| compound | space group | case | method | remark | result | expt. |
|---|---|---|---|---|---|---|
| cubic ordered TaW0.5Mo0.5 | Fm-3m | - | r²SCAN | - | ratio of absorption cross-section to particle volume for a small sphere suspended in water at wavelengths of 400 to 700 nm 14 μm²/μm³; ratio of absorption cross-section to particle volume for a small sphere suspended in water at wavelengths of 700 to 1350 nm 4.3 μm²/μm³ | - |
| LiScGeO4 | Pnma | - | r²SCAN | - | rms displacement of Li along the a axis at 298 K 0.218 Å; RMS atomic displacement (Li, b axis, 298 K) 0.158 Å; square root of the c-axis mean-square displacement (MSD) of Li at 298 K 0.123 Å; rms displacement of Sc along the a axis at 298 K 0.066 Å; RMS atomic displacement (Sc, b axis, 298 K) 0.068 Å; square root of the c-axis mean-square displacement (MSD) of Sc at 298 K 0.069 Å | - |
| La8Ir3PdAu4 | R-3m | - | r²SCAN | - | lanthanum 5d density of states at the Fermi energy per eV per lanthanum atom 0.60; lanthanum 4f density of states at the Fermi energy per eV per lanthanum atom 0.072; iridium 5d density of states at the Fermi energy per eV per iridium atom 0.089; palladium 4d density of states at the Fermi energy per eV per palladium atom 0.047; gold 5d density of states at the Fermi energy per eV per gold atom 0.031 | - |
| wurtzite cadmium(II) selenide | - | +1.2% uniaxial strain along [1-100] | mBJ | - | average electron effective mass 0.17 m_e | unstrained CdSe (P63mc): electron mass 0.13 m_e (at Γ) |
| monoclinic Cl2Cr3F6K2 | P21/c | - | r2SCAN+U | - | occupation n_2p per F atom 5.7; DOS-weighted average of E − E_VBM over occupied F 2p states -6.24 eV | - |
| a-Sn0.73Ga0.21Zr0.06O1.9 | - | - | r2SCAN+rVV10 | a learned potential made the glass | harmonic specific heat at 500 K 0.468 kJ/(kg K); harmonic specific heat at 600 K 0.484 kJ/(kg K) | - |
| SrLaAgSe2S | Cmcm | Y on Sr's site | r2SCAN+rVV10 with HSE06 band edges | - | ε(+/0) − E_v 2.26 eV; E_c − ε(+/0) 0.05 eV | - |
| Ag2S3 | Fdd2 | holes | HSE06 + SOC | - | thermopower at 300 K for a doping level of 1e+18 cm⁻³ 431 μV/K; thermopower at 300 K for a doping level of 1e+19 cm⁻³ 239 μV/K; thermopower at 300 K for a doping level of 1e+20 cm⁻³ 85 μV/K | - |
| rhombohedral As3O6TlZn | R3 | - | MACE-MPA-0 (machine-learned potential) | - | second-order elastic constant C11 21.48 GPa; second-order elastic constant C12 13.75 GPa; second-order elastic constant C13 13.37 GPa; second-order elastic constant C33 68.28 GPa; second-order elastic constant C44 0.64 GPa | - |
| tetragonal H2Hf2Pd | I4/mmm | - | r²SCAN | - | unscreened Drude ħω_p 5.10 eV; minimum unscreened ħω_p over polarizations 4.94 eV; −ε′/ε″ (633 nm) 0.29; solar absorptivity of the opaque material 45 %; daylight transmission at 10 nm thickness 46 %; average interband contribution to Im(ε) in the 800–2500 nm range 24 | - |
| tetragonal Nb4Pt3Rh | P4/mmm | - | r²SCAN | - | bulk modulus B_0 246 GPa | - |
| cubic CGaNb3 | Pm-3m | - | r²SCAN | - | calculated density 7.63 g cm⁻³; ΔE vs. competing phases 376 meV atom⁻¹; E_coh per atom 6.16 eV/atom; Fermi-level density of states 0.96 per eV per atom | - |
| monoclinic AuCaMg3 | P21/m | - | r²SCAN | - | distance between the nearest magnesium and gold atoms 2.74 Å; distance between the nearest calcium and gold atoms 3.02 Å | - |
| Cs2NaGdP2 | Ibam | - | r2SCAN+rVV10 | - | shear modulus of elasticity 11.5 GPa; E 29.9 GPa; Poisson coefficient 0.30; calculated density 4.21 g cm⁻³; inverse volume compressibility 24.7 GPa; universal anisotropy index A^U 0.90 | - |
| orthorhombic FeMnO8P2 | Pmn21 | - | r2SCAN+U | - | m_h* (∥ a) 0.59 m_e | - |
| rhombohedral CoGeIn2O6 | R3 | - | r2SCAN+U | - | stiffness matrix element C11 318 GPa; stiffness matrix element C12 162 GPa; stiffness matrix element C13 100 GPa; stiffness matrix element C33 226 GPa; stiffness matrix element C44 63.9 GPa; stiffness matrix element C14 14.4 GPa | - |